| Formula | Space group | Case | Method | Result |
|---|---|---|---|---|
| Sn2In2Au3 | C2/m | - | r2SCAN | wavelength of the reflectance dip 700 nm; reflectance at the dip minimum 70 % |
| CaCrO5As | C2/c | - | HSE06 | ion-clamped dielectric constant 3.66; index of refraction 1.91; linear birefringence 0.155; below-bandgap Fresnel reflectance 0.098; optical polarizability 10.7 Å³ per formula unit |
| Pt6MnTi5 | Immm | - | r2SCAN | bulk modulus B0 203 GPa |
| PtTa | Cmcm | (010) plane strained biaxially by -1.5% | PBEsol | average volume per atom 16 Å³ per atom |
| Cr5AgS8 | P2_1/m | - | r2SCAN | G-modulus 25.3 GPa; modulus of elasticity in tension 67.2 GPa; Poisson's ratio σ 0.33; ρ 4.06 g cm⁻³; bulk modulus 63.1 GPa; A^U 4.3 |
| BiAu2Mg | P4/mmm | - | r2SCAN | E_form -0.3 eV per atom |
| IrCo2Y6 | C2/m | - | r2SCAN | density of states at the Fermi level 0.62 per eV per atom |
| Na2AsTe2 | P2_12_12_1 | - | HSE06 | calculated lowest direct bandgap 1.76 eV; calculated band-gap energy (incl. SOC) 1.62 eV; calculated direct gap Eg,dir with spin-orbit coupling included 1.62 eV |